DFT results

Calculations on rhombohedral CeO₆TaV₂ in R3 with r2SCAN+U shifted to the HSE06 gap yield a refractive index at 589 nm (across c) of 2.33 and a refractive index at 589 nm (along c) of 2.26.
Calculations on orthorhombic Pb₃SSe₂SnTe in Pmm2 (-1% uniaxial strain along [100]) with DFT-PBEsol (remark: doubtful: the gap is so narrow that the bands may be crossed or inverted) yield a calculated band gap of 0.0 eV.
Calculations on WOF4 in I4 with r2SCAN+rVV10 and r2SCAN (remark: signs depend on the cell's orientation) yield a piezoelectric strain coefficient (d14) of 0.9 pC/N, a piezoelectric strain coefficient (d15) of -3.9 pC/N, a piezoelectric strain coefficient (d31) of -7.5 pC/N and a piezoelectric strain coefficient (d33) of 18.4 pC/N.
Calculations on orthorhombic AuMg₃Sn in Pmma with DFT (r2SCAN) yield an interband ε2 (3 eV) of 9.1 and an interband ε2 (5 eV) of 2.6.
Calculations on monoclinic ordered Cs₀.₅K₀.₅InO in Cm with DD-r2SCANH yield a calculated smallest direct gap of 2.591 eV.
Calculations on PbNi(SeO4)2 in R-3 with r2SCAN+U yield a sizes of spin moments (with spin-orbit coupling, Ni) of 1.73 μB and a net spin moment (with spin-orbit coupling) of 2.00 μB per formula unit.
With DFT (r2SCAN), we obtain for Ca3Au4Bi in R-3m a width of hyperbolic range of 0.00 eV and a mean interband ε2 from 800 to 2500 nm of 41.
Calculations on CsTmS2 in R-3m with r2SCAN+rVV10 yield an electron density of states mass of 1.1 m_e, an effective density of conduction states at 300 K of 3e+19 per cm³, a distance to the next conduction band of 2.03 eV, a hole mass of 0.91 m_e, a hole density of states mass of 1.9 m_e and an effective density of valence states at 300 K of 6.4e+19 per cm³.
With HSE06+D3, we obtain for a sheet of Li2HfCl6 in R-3 (2 layers) a cleavage energy of 0.2 J/m2.
With DFT (r2SCAN), we obtain for tetragonal Ba₃Nb₅O₁₅ in P4/mbm a net moment of 0.0 μB/atom.
With r2SCAN with HSE06 band edges, we obtain for an aluminum substitutional on germanium (Al(Ge)) in cubic GeMg₆O₈ in Fm3̄m (remark: further charges may be stable) a transition level above valence band (0/-1) of 1.84 eV and a transition level below conduction band (0/-1) of 4.35 eV.
Calculations on tetragonal BaGaPRu in P4/nmm with DFT (r2SCAN) yield a unscreened plasma energy of free electrons of 4.68 eV, a least unscreened plasma energy over polarisations of 1.01 eV, a lowest plasmon of 10.50 eV, a plasmonic quality −ε1/ε2 at 633 nm of 0.47, a sunlight absorbed by an opaque piece of 43 % and a daylight through a 10 nm film of 43 %.
With r2SCAN+rVV10, we obtain for Na2RuBr6 in P21/c an energy above hull of 0.0 meV/atom, a cohesive energy of 2.98 eV/atom and a density of 4.36 g/cm³.
Calculations on an orthorhombic O₁₄PW₄(011) slab in P2₁2₁2₁ (2 O termination above 2 O and W₂O₂) with DFT (r2SCAN) yield a surface energy of 1.8 J/m2.
With HSE06+BSE, we obtain for Be2F3I in Cm a binding energy of the lowest direct exciton of 1.511 eV, an energy of the lowest bright exciton of 4.762 eV and a refractive index at 589 nm with excitons of 1.645.
With r2SCAN+U, we obtain for monoclinic CrF₇Pb₂ in P2₁/c an electrons per atom (filled shells, F 2p) of 5.6 and a band centre from the valence band top (filled shells, F 2p) of -3.71 eV.
With r2SCAN+U, we obtain for Ba4FeRuO8 in Cmmm a field gradient Vzz (Fe) of -9.86 ×10²¹ V/m², a field gradient's asymmetry (Fe) of 0.01, a field gradient Vzz (Ru) of -1.67 ×10²¹ V/m², a field gradient's asymmetry (Ru) of 0.21, a quadrupole coupling size (Ru) of 18.6 MHz and a highest NQR line (Ru) of 5.54 MHz.
With r2SCAN+rVV10, we obtain for orthorhombic AgBaLaS₃ in Pnma a volume of 25 Å³/atom.
With DFT (r2SCAN), we obtain for the (100) surface of Ta3Ga2 in P4/mbm a surface energy of 2.6 J/m2.
With DFT (r2SCAN), we obtain for trigonal ordered Sr₀.₅Ca₀.₅PdP in P3̄m1 a quadrupole coupling size (Ca) of 0.765 MHz, a highest NQR line (Ca) of 0.164 MHz, a field gradient Vzz (P) of -3.96 ×10²¹ V/m² and a field gradient's asymmetry (P) of 0.00.
With DFT (r2SCAN), we obtain for L12 InNi₃ a field gradient Vzz (Ni) of -0.70 ×10²¹ V/m², a field gradient's asymmetry (Ni) of 0.00, a quadrupole coupling size (Ni) of 2.74 MHz, a highest NQR line (Ni) of 1.37 MHz and a field gradient Vzz (In) of 0.00 ×10²¹ V/m².
Calculations on cubic InMgYZn in F4̄3m with DFT (r2SCAN) (remark: metallic, and in good metals electrons carry most of the heat) yield a bulk over shear modulus of 1.93, a longitudinal sound speed of 4.27 km/s, a transverse sound speed of 2.36 km/s, a mean sound speed of 2.63 km/s, a Debye temperature of 279 K and a minimum lattice thermal conductivity of 0.64 W/(m K).
With r2SCAN + SOC, we obtain for hole-type charge carriers in tetragonal ordered Cd₀.₅Zn₀.₅GeAs₂ in I4̄ (remark: The undoped crystal's own electrons and holes change the coefficient by 10 μV/K or more up to 10¹⁹ per cm³ at 600 K and up to 10¹⁹ at 900 K, and the second set's often at heavier doping and lower temperature too. Those values, of which some even have their sign reversed, hang on the gap, and on giving electrons and holes the same relaxation time. r2SCAN usually makes a gap too narrow. HSE06 gives these bands a gap of 0.69 eV) a highest power factor over relaxation time (with a coefficient of at least 100 microvolt per K, 300 K) of 6.8 ×10¹⁰ W/(m K² s) and a highest power factor over relaxation time (with a coefficient of at least 100 microvolt per K, 600 K) of 30 ×10¹⁰ W/(m K² s).
Calculations on monoclinic GeS₇TaW in P2/m with r2SCAN+rVV10 (remark: the magnetic order is undecided) yield a largest atomic moment of 0.26 μB, a magnetisation of 0.00 T, a size of the spin polarisation at Fermi level of 0.00 % and a lead of parallel spins over the best other order of -3 meV per magnetic atom.